First-principles data

tetragonal EuYIn2 (space group P4/mmm, tetragonal); r²SCAN; energy above hull 4 meV/atom; cohesive energy 3.38 eV/atom; states at Fermi level 0.72 per eV per atom; unenhanced Sommerfeld coefficient 6.76 mJ/(mol K²); density 6.89 g/cm³
rhombohedral ordered Ta0.8Nb0.2Se2 (space group R3m, rhombohedral); r²SCAN+rVV10; energy above hull 1 meV/atom; cohesive energy 5.43 eV/atom; states at Fermi level 0.44 per eV per atom; unenhanced Sommerfeld coefficient 3.12 mJ/(mol K²); density 7.94 g/cm³; formation energy with spin-orbit coupling -0.950 eV/atom
tetragonal Hf2Al (space group I4/mcm, tetragonal); r²SCAN; energy above hull 37 meV/atom; cohesive energy 5.75 eV/atom; states at Fermi level 0.87 per eV per atom; unenhanced Sommerfeld coefficient 6.18 mJ/(mol K²); density 10.5 g/cm³; formation energy with spin-orbit coupling -0.312 eV/atom [lab value: density = 10.283 g/cm³ (X-ray)]
orthorhombic Y3Ru4Si12 (space group Cmce, orthorhombic); r²SCAN; energy above hull 6 meV/atom; cohesive energy 5.59 eV/atom; states at Fermi level 0.20 per eV per atom; unenhanced Sommerfeld coefficient 9.1 mJ/(mol K²); density 5.52 g/cm³
Sc3RuGa2AlGe2 (space group Amm2); r²SCAN; energy above hull 5 meV/atom; cohesive energy 4.73 eV/atom; states at Fermi level 0.24 per eV per atom; unenhanced Sommerfeld coefficient 5.04 mJ/(mol K²); density 5.82 g/cm³
orthorhombic Sr2Au3Bi (space group Fmmm, orthorhombic); r²SCAN; energy above hull 34 meV/atom; cohesive energy 3.48 eV/atom; states at Fermi level 0.30 per eV per atom; unenhanced Sommerfeld coefficient 4.26 mJ/(mol K²); density 9.72 g/cm³; formation energy with spin-orbit coupling -0.772 eV/atom
monoclinic AuIn3Sn (space group C2/m, monoclinic); r²SCAN; energy above hull 123 meV/atom; cohesive energy 2.84 eV/atom; states at Fermi level 0.42 per eV per atom; unenhanced Sommerfeld coefficient 4.90 mJ/(mol K²); density 8.54 g/cm³; formation energy with spin-orbit coupling -0.074 eV/atom
hexagonal Sc4Ni2Al (space group P63/mmc, hexagonal); r²SCAN; energy above hull 100 meV/atom; cohesive energy 4.49 eV/atom; states at Fermi level 0.78 per eV per atom; unenhanced Sommerfeld coefficient 12.88 mJ/(mol K²); density 4.22 g/cm³
tetragonal RuPd4Pt15 (space group P4/mmm, tetragonal); r²SCAN; energy above hull 4 meV/atom; cohesive energy 5.42 eV/atom; states at Fermi level 1.63 per eV per atom; unenhanced Sommerfeld coefficient 77.0 mJ/(mol K²); density 18.94 g/cm³; formation energy with spin-orbit coupling -0.027 eV/atom
monoclinic NaPtVO5 (space group C2/c, monoclinic); r²SCAN; energy above hull 67 meV/atom; cohesive energy 4.93 eV/atom; states at Fermi level 0.19 per eV per atom; unenhanced Sommerfeld coefficient 3.52 mJ/(mol K²); density 5.91 g/cm³; formation energy with spin-orbit coupling -1.745 eV/atom
Mg3In2Sn6 (space group P-1); r²SCAN; energy above hull 153 meV/atom; cohesive energy 2.63 eV/atom; states at Fermi level 0.43 per eV per atom; unenhanced Sommerfeld coefficient 11.1 mJ/(mol K²); density 6.00 g/cm³; formation energy with spin-orbit coupling 0.049 eV/atom
orthorhombic Sr2Ni3Ge2 (space group Pmma, orthorhombic); r²SCAN; energy above hull 41 meV/atom; cohesive energy 4.05 eV/atom; states at Fermi level 0.61 per eV per atom; unenhanced Sommerfeld coefficient 10.01 mJ/(mol K²); density 6.00 g/cm³
monoclinic CoNiIr2 (space group Cm, monoclinic); r²SCAN; energy above hull 54 meV/atom; cohesive energy 5.87 eV/atom; states at Fermi level 1.17 per eV per atom; unenhanced Sommerfeld coefficient 11.00 mJ/(mol K²); density 16.56 g/cm³; formation energy with spin-orbit coupling 0.030 eV/atom
TaRh2 (space group C2/m); r²SCAN; energy above hull 29 meV/atom; cohesive energy 6.88 eV/atom; states at Fermi level 0.64 per eV per atom; unenhanced Sommerfeld coefficient 4.50 mJ/(mol K²); density 14.27 g/cm³; formation energy with spin-orbit coupling -0.608 eV/atom
triclinic Ti2NbZn2 (space group P-1, triclinic); r²SCAN; energy above hull 115 meV/atom; cohesive energy 3.84 eV/atom; states at Fermi level 0.78 per eV per atom; unenhanced Sommerfeld coefficient 9.15 mJ/(mol K²); density 6.66 g/cm³
orthorhombic MoCo2Rh (space group Amm2, orthorhombic); r²SCAN; energy above hull 94 meV/atom; cohesive energy 5.13 eV/atom; states at Fermi level 0.59 per eV per atom; unenhanced Sommerfeld coefficient 5.52 mJ/(mol K²); density 10.46 g/cm³
hexagonal CaCuAu (space group P-6m2, hexagonal); r²SCAN; energy above hull 83 meV/atom; cohesive energy 3.62 eV/atom; states at Fermi level 0.35 per eV per atom; unenhanced Sommerfeld coefficient 2.46 mJ/(mol K²); density 7.93 g/cm³; formation energy with spin-orbit coupling -0.494 eV/atom
tetragonal NbIr3In2 (space group P4/mmm, tetragonal); r²SCAN; energy above hull 166 meV/atom; cohesive energy 5.76 eV/atom; states at Fermi level 0.51 per eV per atom; unenhanced Sommerfeld coefficient 7.20 mJ/(mol K²); density 15.09 g/cm³; formation energy with spin-orbit coupling -0.307 eV/atom
tetragonal MgTaIr2 (space group I4/mmm, tetragonal); r²SCAN; energy above hull 0.0 meV/atom; cohesive energy 6.66 eV/atom; states at Fermi level 0.22 per eV per atom; unenhanced Sommerfeld coefficient 2.04 mJ/(mol K²); density 15.91 g/cm³; formation energy with spin-orbit coupling -0.670 eV/atom
orthorhombic Mg2AlB6 (space group Pbam, orthorhombic); r²SCAN; energy above hull 14 meV/atom; cohesive energy 5.07 eV/atom; states at Fermi level 0.13 per eV per atom; unenhanced Sommerfeld coefficient 2.70 mJ/(mol K²); density 2.78 g/cm³
monoclinic NiFeSe4 (space group C2/m, monoclinic); r²SCAN+rVV10; energy above hull 55 meV/atom; cohesive energy 3.73 eV/atom; states at Fermi level 0.47 per eV per atom; unenhanced Sommerfeld coefficient 6.66 mJ/(mol K²); density 6.40 g/cm³
tetragonal Cu4AuZn4 (space group I4/mmm, tetragonal); r²SCAN; energy above hull 29 meV/atom; cohesive energy 2.87 eV/atom; states at Fermi level 0.26 per eV per atom; unenhanced Sommerfeld coefficient 5.58 mJ/(mol K²); density 10.03 g/cm³; formation energy with spin-orbit coupling -0.106 eV/atom
tetragonal LaPd6Bi (space group P4/mmm, tetragonal); r²SCAN; energy above hull 38 meV/atom; cohesive energy 4.36 eV/atom; states at Fermi level 0.31 per eV per atom; unenhanced Sommerfeld coefficient 5.92 mJ/(mol K²); density 11.44 g/cm³; formation energy with spin-orbit coupling -0.481 eV/atom
cubic Cu3Ir4O12 (space group Im-3, cubic); r²SCAN; energy above hull 72 meV/atom; cohesive energy 4.70 eV/atom; states at Fermi level 0.69 per eV per atom; unenhanced Sommerfeld coefficient 30.8 mJ/(mol K²); density 9.55 g/cm³; formation energy with spin-orbit coupling -0.816 eV/atom